Simulation summary

| Formula | Space group | Functional | ΔH$_{f}$ [eV/atom] |
|---|---|---|---|
| tetragonal Ru$_{3}$YZr$_{2}$ | #123 | r2SCAN meta-GGA | -0.62 |